Calculated properties

orthorhombic Hg$_{3}$BrF (Imm2); r2SCAN+rVV10; energy above the convex hull 103 meV/atom; E$_{coh}$ per atom 1.56 eV atom⁻¹; theoretical density 8.74 g/cc; formation energy with SOC -0.629 eV atom⁻¹
monoclinic Ti$_{2}$Ta$_{3}$Nb$_{2}$ (C2/m); r2SCAN; volume 18 A^3/atom
CdI2-type hafnium ditelluride, 2D form, 3-layer-thick film; r2SCAN+D3(BJ); cleavage energy E$_{cl}$ 0.4 J m-2
trigonal NaAl$_{2}$GeAs (P3m1); r2SCAN+rVV10; ΔH$_{f}$ -0.4 eV atom⁻¹
tetragonal ZrCuGaGe (P4/nmm); r2SCAN (remark: metallic, and in good metals electrons carry most of the heat); ratio of bulk modulus to shear modulus 1.69; longitudinal wave velocity 5.32 km/s; sound velocity v$_{T}$ (shear mode) 3.06 km/s; average elastic wave velocity v$_{m}$ 3.40 km/s; T$_{Debye}$ 397 K; minimum lattice thermal conductivity κ$_{min}$ 0.98 W/m-K
(010)-oriented triclinic Sr$_{16}$Cu$_{8}$O$_{23}$ surface (P-1), top layer O (out of SrO), then Cu, Sr (out of SrO), O (out of SrO), O, Sr, O, Sr (out of SrO) and Cu; r2SCAN; magnetization integrated within the sphere around each topmost Cu atom 0.35 μ_B
(100)-oriented B1 strontium telluride surface; r2SCAN+rVV10; surface ionization potential (IP) 4.7 eV
NaLi2PuCl6 (R3); r2SCAN+U; μ$_{0M}$ 0.25 T
monoclinic MnFe$_{2}$InC (C2/m); r2SCAN; shortest Fe–C bond length 1.98 Å; shortest Mn–C bond length 2.02 Å; shortest Mn–In bond length 2.73 Å
monoclinic GaAs$_{3}$O$_{9}$ (C2/c); r2SCAN+U; bulk modulus B$_{0}$ 64 GPa
Cu3Au-type ScIr$_{3}$, under 2 GPa; r2SCAN; computed energy band gap 0.0 eV
tetragonal Sr$_{2}$CuO$_{2}$IBr (I4mm); r2SCAN+U+rVV10; Br 4p electron count per atom (filled states) 5.7; occupied Br 4p band center relative to the valence band maximum -2.16 eV